Calculated properties

With r2SCAN+rVV10, we obtain for a cubic Na(110)/hexagonal YSi2(11-20) junction a work of separation of 0.842 J m⁻², a shortest nearest-neighbour distance across the interface of 2.87 Å and a work function difference (film minus the substrate) of -0.883 eV.
With r2SCAN+rVV10, we obtain for Au(111) on ZnAl2O4(001) (spinel structure) (remark: this method failed a lab check: a work of adhesion's change between two substrates) a work of separation of 0.75 J m⁻², an effective work of adhesion min(W_sep, 2γ_metal) of 0.75 J m⁻² and a contact angle θ of 113 °.
Calculations on a cubic Mo3Ga(100)/hexagonal ScB2(10-11) junction with r2SCAN+rVV10 yield a work of separation of 3.45 J m⁻², a shortest nearest-neighbour distance across the interface of 2.20 Å and a work function difference (film minus the substrate) of 0.905 eV.
With r2SCAN+rVV10, we obtain for a monoclinic Ta2Se3(10-1)/monoclinic Nb2Se3(10-1) junction a work of separation of 0.676 J m⁻², a shortest nearest-neighbour distance across the interface of 2.94 Å and a work function difference (film minus the substrate) of -0.257 eV.
With r2SCAN+rVV10, we obtain for a tetragonal HgI2(001)/monoclinic ZrO2(110) junction a work of separation of 0.33 J m⁻², a shortest nearest-neighbour distance across the interface of 3.04 Å and an interface dipole Δ of -0.13 eV.
Calculations on a tetragonal Si3Ge(112) [diamond structure (110)]/rhombohedral KLaO2(10-14) junction with r2SCAN+rVV10 yield a work of separation of 0.905 J m⁻², a shortest nearest-neighbour distance across the interface of 1.66 Å and an interface dipole Δ of 3.04 eV.
Calculations on Im-3m Fe(100) on Fm-3m LaTe(100) with r2SCAN+rVV10 yield a work of separation of 1.51 J m⁻², a shortest nearest-neighbour distance across the interface of 2.38 Å and a work function difference (film minus the substrate) of 1.03 eV.
Calculations on P4/nmm LaSF(001) on I-42m Cu2ZnSiTe4(001) with r2SCAN+rVV10 yield a work of separation of 0.92 J m⁻², a shortest nearest-neighbour distance across the interface of 2.42 Å and an interface dipole Δ of -0.05 eV.
With r2SCAN+rVV10, we obtain for a trigonal Ag2F(01-11)/monoclinic ZrS3(001) junction (remark: this method failed a lab check: work of separation) a work of separation of 0.557 J m⁻².
Calculations on a hexagonal TaB2(10-11)/hexagonal WB2(0001) junction with r2SCAN+rVV10 yield a work of separation of 4.62 J m⁻², a shortest nearest-neighbour distance across the interface of 2.19 Å and a work function difference (film minus the substrate) of -0.41 eV.
With r2SCAN+rVV10, we obtain for a rhombohedral MgAl2Se4(0001)/rhombohedral YOF(0001) junction a work of separation of 0.365 J m⁻², a shortest nearest-neighbour distance across the interface of 3.30 Å and an interface dipole Δ of -0.265 eV.
Calculations on a monoclinic Cu2GeS3(010)/cubic Si(100) junction, fit 2 with r2SCAN+rVV10 yield a work of separation of 1.55 J m⁻², a shortest nearest-neighbour distance across the interface of 2.17 Å and an interface dipole Δ of 0.407 eV.
With r2SCAN+rVV10, we obtain for an orthorhombic Pd7Se4(010)/tetragonal TiAl(110) junction a work of separation of 3.14 J m⁻², a shortest nearest-neighbour distance across the interface of 2.48 Å and a work function difference (film minus the substrate) of 0.93 eV.
With r2SCAN+rVV10, we obtain for a monoclinic CuAl(11-2)/tetragonal HfSiO4(101) junction (remark: this method failed a lab check: work of separation) a work of separation of 1.56 J m⁻².
Calculations on P63/mmc Tc(0001) on Pnma TiSi(110), fit 4 with r2SCAN+rVV10 yield a work of separation of 3.93 J m⁻², a shortest nearest-neighbour distance across the interface of 2.35 Å and a work function difference (film minus the substrate) of 0.288 eV.
Calculations on Fm-3m TaN(100) on P31c Si3N4(10-10) with r2SCAN+rVV10 (remark: this method failed a lab check: work of separation) yield a work of separation of 2.75 J m⁻².